Task: estimate the r²SCAN+U result for MoO(P2O7) (P1).
Answer: magnetization M 0.0 μB/atom

Q: What does DFT-r2SCAN give for Rb2AlBiH2 (Imm2)?
A: The magnetization M is 0.0 μB/atom.